DFT results

With r²SCAN+rVV10, we obtain for Cs1 P1 Se5 Ti1 (space group P-1) a ⟨V_Bader⟩(Cs) of 37.1 Å³, a ⟨V_Bader⟩(Ti) of 9.9 Å³, a ⟨V_Bader⟩(P) of 15.0 Å³ and a ⟨V_Bader⟩(Se) of 34.2 Å³.

With r2SCAN meta-GGA, we obtain for Y2Sc (space group R3m) a ⟨V_Bader⟩(Y) of 30.4 Å³ and a ⟨V_Bader⟩(Sc) of 27.6 Å³.

With r2SCAN meta-GGA, we obtain for Hf4Nb2Al3C3 (space group C2/c) a ⟨V_Bader⟩(Hf) of 14.0 Å³, a ⟨V_Bader⟩(Nb) of 14.9 Å³, a ⟨V_Bader⟩(Al) of 21.8 Å³ and a ⟨V_Bader⟩(C) of 12.7 Å³.

Calculations on Li3 Mn1 O6 Sb1 (space group C2) with r²SCAN+U yield a ⟨V_Bader⟩(Li) of 3.0 Å³, a ⟨V_Bader⟩(Mn) of 6.7 Å³, a ⟨V_Bader⟩(Sb) of 8.9 Å³ and a ⟨V_Bader⟩(O) of 14.1 Å³.

With r2SCAN meta-GGA, we obtain for Au1 Ca2 Sr2 (space group C2/m) a ⟨V_Bader⟩(Sr) of 33.4 Å³, a ⟨V_Bader⟩(Ca) of 41.6 Å³ and a ⟨V_Bader⟩(Au) of 56.6 Å³.

With r²SCAN+rVV10, we obtain for C11H18INO6 (space group P2_1) a ⟨V_Bader⟩(C) of 7.3 Å³, a ⟨V_Bader⟩(H) of 6.1 Å³, a ⟨V_Bader⟩(O) of 15.0 Å³, a ⟨V_Bader⟩(N) of 13.2 Å³ and a ⟨V_Bader⟩(I) of 47.6 Å³.

With r2SCAN meta-GGA, we obtain for Mo3Ir5 (space group Amm2) a ⟨V_Bader⟩(Mo) of 12.2 Å³ and a ⟨V_Bader⟩(Ir) of 15.9 Å³.

Calculations on Cs3TlMn2Br8 (space group P-3m1) with r²SCAN+U+rVV10 yield a ⟨V_Bader⟩(Cs) of 42.9 Å³, a ⟨V_Bader⟩(Tl) of 29.7 Å³, a ⟨V_Bader⟩(Mn) of 15.1 Å³ and a ⟨V_Bader⟩(Br) of 44.8 Å³.

Calculations on Ba2Ag2TeSe2 (space group C2/m) with r²SCAN+rVV10 yield a ⟨V_Bader⟩(Ag) of 25.4 Å³, a ⟨V_Bader⟩(Ba) of 27.5 Å³, a ⟨V_Bader⟩(Te) of 44.7 Å³ and a ⟨V_Bader⟩(Se) of 35.7 Å³.

With r²SCAN+U, we obtain for Fe1 O6 Sr2 W1 (space group P-1) a ⟨V_Bader⟩(Sr) of 15.9 Å³, a ⟨V_Bader⟩(Fe) of 9.0 Å³, a ⟨V_Bader⟩(W) of 8.4 Å³ and a ⟨V_Bader⟩(O) of 12.9 Å³.

Calculations on F4 In1 Sb1 (space group P2_1/c) with r²SCAN+rVV10 yield a ⟨V_Bader⟩(In) of 28.6 Å³, a ⟨V_Bader⟩(Sb) of 18.1 Å³ and a ⟨V_Bader⟩(F) of 14.6 Å³.

Calculations on B3 O6 Sc1 (space group C2) with r2SCAN meta-GGA yield a ⟨V_Bader⟩(Sc) of 9.3 Å³, a ⟨V_Bader⟩(B) of 1.5 Å³ and a ⟨V_Bader⟩(O) of 16.7 Å³.

Calculations on Al1 Mg4 Y5 (space group P4/mmm) with r2SCAN meta-GGA yield a ⟨V_Bader⟩(Y) of 22.4 Å³, a ⟨V_Bader⟩(Mg) of 29.9 Å³ and a ⟨V_Bader⟩(Al) of 36.1 Å³.

With r2SCAN meta-GGA, we obtain for Ag1 Mg11 Y1 (space group C2/m) a ⟨V_Bader⟩(Y) of 22.7 Å³, a ⟨V_Bader⟩(Mg) of 14.7 Å³ and a ⟨V_Bader⟩(Ag) of 67.0 Å³.

With r2SCAN meta-GGA, we obtain for Ge1 Ni9 Sr2 (space group Cmmm) a ⟨V_Bader⟩(Sr) of 16.0 Å³, a ⟨V_Bader⟩(Ni) of 13.7 Å³ and a ⟨V_Bader⟩(Ge) of 16.7 Å³.

Calculations on Mg14 Ni1 Zr1 (space group P-6m2) with r2SCAN meta-GGA yield a ⟨V_Bader⟩(Mg) of 15.4 Å³, a ⟨V_Bader⟩(Zr) of 79.7 Å³ and a ⟨V_Bader⟩(Ni) of 44.9 Å³.